Computed values

Pt3Ge (space group Cmcm) by DFT (r2SCAN) -> interband ε2 (3 eV) 14, interband ε2 (5 eV) 7.9
ScMg4Cu5 (space group #123) by DFT (r2SCAN) -> interband ε2 (3 eV) 6.7, interband ε2 (5 eV) 3.8
Cu7Ag (space group #2) by DFT (r2SCAN) -> interband ε2 (3 eV) 6.4, interband ε2 (5 eV) 6.4
CuAg4Ga2 (space group #65) by DFT (r2SCAN) -> interband ε2 (0.5 eV) 46, interband ε2 (0.75 eV) 41, interband ε2 (1 eV) 33, interband ε2 (1.25 eV) 31, interband ε2 (1.5 eV) 26, interband ε2 (2 eV) 19
Nb3MoCo2 (space group #42) by DFT (r2SCAN) -> interband ε2 (3 eV) 23, interband ε2 (5 eV) 12
La6Ir2Pt (space group P-31m) by DFT (r2SCAN) -> interband ε2 (0.5 eV) 64, interband ε2 (0.75 eV) 45, interband ε2 (1 eV) 31, interband ε2 (1.25 eV) 24, interband ε2 (1.5 eV) 23, interband ε2 (2 eV) 13
Ba2AgAu4Zn3 (space group P-4m2) by DFT (r2SCAN) -> interband ε2 (3 eV) 4.5, interband ε2 (5 eV) 5.6
Ti4Bi2P (space group #140) by DFT (r2SCAN) -> interband ε2 (3 eV) 13, interband ε2 (5 eV) 11
LaPt3P (space group #107) by DFT (r2SCAN) -> interband ε2 (0.5 eV) 36, interband ε2 (0.75 eV) 44, interband ε2 (1 eV) 38, interband ε2 (1.25 eV) 27, interband ε2 (1.5 eV) 22, interband ε2 (2 eV) 10
CaLa5P6 (space group #12) by r2SCAN+rVV10 -> interband ε2 (3 eV) 5.4, interband ε2 (5 eV) 6.7
NbWMo (space group #12) by DFT (r2SCAN) -> interband ε2 (0.5 eV) 37, interband ε2 (0.75 eV) 35, interband ε2 (1 eV) 37, interband ε2 (1.25 eV) 36, interband ε2 (1.5 eV) 31, interband ε2 (2 eV) 25
FeGaAl (space group #47) by DFT (r2SCAN) -> interband ε2 (3 eV) 14, interband ε2 (5 eV) 13